Simulation summary

When zircon-type YbVO4 is calculated with PBEsol, the spin moment of Yb is 0.83 μB.